DFT results

compound & space group & method & remark & result \\
\hline
Cs$_{3}$AsS$_{3}$ & P2$_{1}$3 & r²SCAN+rVV10 & - & unit cell volume (Z = 4) 1037 Å³ \\
Sr$_{2}$Au & Pnnm & DFT-r2SCAN & - & volume of the unit cell (Z = 2) 249.3 Å³ \\
InGaAlSb$_{3}$ & Cc & DFT-PBEsol & - & cell volume V (Z = 4) 734.8 Å³ \\
V$_{12}$Cu$_{3}$Ni & I4/mmm & HSE12s & - & unit cell volume (Z = 2) 403.6 Å³; volume per atom 12.61 Å³ \\
ZrMoSe$_{2}$Te$_{2}$ & P$\bar{6}$m2 & rVV10 & - & unit cell volume 154.0 Å³; number of atoms in the cell 6 \\
BaMg2Ga2 & I4/mmm & DFT-r2SCAN & - & unit-cell volume 257.8 Å³; number of formula units Z 2 \\
K$_{12}$Zn$_{5}$GeS$_{12}$ & P1 & DFT-HSE06 & - & unit cell volume 814.8 Å³; number of atoms in the cell 30; volume per atom 27.16 Å³ \\
MgYPt$_{2}$ & Fm$\bar{3}$m & DFT-PBEsol & - & cell volume V 292.9 Å³; number of atoms in the cell 16; volume per atom 18.31 Å³ \\
Mn3Pd2Ni2 & R3m & MACE-MPA-0 (machine-learned potential) & not the ground state & unit-cell volume (hexagonal axes) 270.1 Å³; number of formula units Z 3 \\
Ru$_{3}$Ni$_{2}$Al$_{5}$ & P4/mmm & DFT-HSE06 & - & cell volume V (Z = 1) 126.6 Å³; volume per atom 12.66 Å³ \\
Cr$_{5}$P$_{3}$ & I4/mcm & DFT-r2SCAN & - & cell volume V 385.6 Å³; number of formula units Z 4 \\
TiMoN & P3m1 & DFT-r2SCAN & - & cell volume V 36.44 Å³; number of atoms in the cell 3; volume per atom 12.15 Å³ \\
Lu$_{2}$ThS$_{4}$ & Cmmm & DFT-r2SCAN & - & cell volume V (14 atoms) 323.0 Å³ \\
WTaCu2 & P-6m2 & PET-OMAD-S (machine-learned potential) & - & unit cell volume (Z = 1) 57.62 Å³ \\
Mg2Cd2SeTe3 & Fmm2 & DFT-PBEsol & - & unit-cell volume 1024 Å³; number of formula units Z 4; volume per atom 32.00 Å³ \\
CsMoSO$_{6}$ & P312 & DFT-r2SCAN & - & unit cell volume (9 atoms) 141.8 Å³ \\
MgZn$_{5}$O$_{6}$ & Cm & SevenNet-0 (machine-learned potential) & - & cell volume (24 atoms) 297.1 Å³ \\
Y$_{2}$Au$_{2}$SO$_{3}$ & Pm & DFT-PBEsol & - & cell volume V 139.7 Å³; number of atoms in the cell 8; volume per atom 17.46 Å³ \\
ordered Mg$_{0.5}$Zn$_{0.5}$BeSe$_{1.5}$S$_{0.5}$ & Cm & DFT-PBEsol & - & volume of the conventional unit cell (16 atoms) 312.6 Å³ \\
Li$_{3}$PSe$_{4}$ & Pmn2$_{1}$ & BLYP & - & cell volume (Z = 2) 401.8 Å³ \\
AlB$_{3}$N$_{2}$As$_{2}$ & P3m1 & r²SCAN+rVV10 & - & unit cell volume (Z = 1) 95.81 Å³ \\
ZnWO$_{4}$ & I4$_{1}$/a & DFT-r2SCAN & - & volume of the conventional unit cell (Z = 4) 268.0 Å³; volume per atom 11.17 Å³ \\
HfTiC & R3m & DFT-r2SCAN & - & unit cell volume (hexagonal axes) 132.5 Å³; number of formula units Z 3; volume per atom 14.73 Å³ \\
SnGe$_{2}$ & Imma & PET-MAD-S 1.6 (machine-learned potential) & - & unit-cell volume 322.6 Å³; number of atoms in the cell 12 \\
TiV$_{2}$Mo & Fm$\bar{3}$m & DFT-PBEsol & - & cell volume V 227.2 Å³; number of formula units Z 4 \\
Ti$_{2}$InSb$_{3}$ & P$\bar{4}$m2 & DFT-r2SCAN & - & volume of the unit cell (6 atoms) 131.3 Å³ \\
YAl$_{3}$Se$_{6}$ & R$\bar{3}$m & r²SCAN+rVV10 & - & cell volume (hexagonal axes) 712.2 Å³; number of atoms in the cell 30; volume per atom 23.74 Å³ \\
chalcopyrite-type ZnGeP$_{2}$ & - & HSE06+D3 & - & unit cell volume 310.1 Å³; number of atoms in the cell 16 \\
TiWN & P3m1 & RPBE & - & volume of the conventional unit cell 37.42 Å³; number of atoms in the cell 3 \\
ScZr2Cu & I4/mmm & DFT-r2SCAN & - & unit cell volume (Z = 4) 323.0 Å³ \\
La$_{3}$FeSb & P4mm & DFT (LDA) & - & unit-cell volume (5 atoms) 132.9 Å³ \\
Nb$_{3}$W$_{5}$Se$_{8}$S$_{8}$ & P1 & PBE+D3(BJ) & - & volume of the unit cell (Z = 1) 459.3 Å³; volume per atom 19.14 Å³ \\